Q: What does DFT (r2SCAN) give for SrZrTeO6 in P312 (at 300 K)?
A: The ω at 50% κph accumulation (100 nm grains) is 72 cm^-1 and the ω at 90% κph accumulation (100 nm grains) is 242 cm^-1.

Task: estimate the r2SCAN+rVV10 result for C6H5ClN4 in P21/c.
Answer: ⟨V_Bader⟩(C) 8.3 Å3, ⟨V_Bader⟩(H) 6.2 Å3, ⟨V_Bader⟩(N) 13.7 Å3 and ⟨V_Bader⟩(Cl) 28.2 Å3